First-principles data

When Co2Ge4Sc3 (space group C2/m) is calculated with DFT-r2SCAN, the formation energy is -0.67 eV per atom.

When FeGe2Mn3(013) (space group Amm2) (non-spin-polarized) is calculated with r²SCAN+rVV10, the surface energy is 1.62 J/m².

We ran r²SCAN+rVV10 on HgSe4SnTl2 (space group I-42m) and found that its field gradient Vzz (Tl) is -6.16 ×10²¹ V/m², its field gradient Vzz (Sn) is -1.44 ×10²¹ V/m², its field gradient's asymmetry (Sn) is 0.00, its field gradient Vzz (Se) is 23.4 ×10²¹ V/m² and its field gradient's asymmetry (Se) is 0.91.

We ran DFT-r2SCAN on ordered K0.25Na0.25Li0.5BeSb (space group C2/m) (remark: doubtful: this method may have relaxed the cell to another structure than the given one) and found that its static dielectric constant is 15.0.

When Mn2Pd3Pt3 (space group Pmmm) is calculated with DFT-r2SCAN, the nearest neighbours (Mn–Pd) is 2.75 Å, the nearest neighbours (Pd–Pt) is 2.76 Å and the nearest neighbours (Pt–Pt) is 2.76 Å.

When C26H32N4NiO4P2S4 (space group P-1) is calculated with r²SCAN+rVV10, the electrons per atom (filled shells, N 2p) is 3.9, the band centre from the valence band top (filled shells, N 2p) is -5.67 eV, the electrons per atom (filled shells, H 1s) is 0.6, the band centre from the valence band top (filled shells, H 1s) is -6.62 eV, the electrons per atom (filled shells, Ni 3d) is 8.4 and the band centre from the valence band top (filled shells, Ni 3d) is -1.83 eV.

We ran r²SCAN+U shifted to the HSE06 gap on Ac4Al3NiO12 (space group I4/mmm) and found that its refractive index at 589 nm (across c) is 2.72 and its refractive index at 589 nm (along c) is 2.33.

We ran DFT-r2SCAN on Ge2La5Sn (space group I4/mcm) and found that its elastic constant (C11) is 88.4 GPa, its elastic constant (C12) is 24.3 GPa, its elastic constant (C13) is 31.5 GPa, its elastic constant (C33) is 67.6 GPa, its elastic constant (C44) is 27.7 GPa and its elastic constant (C66) is 28.5 GPa.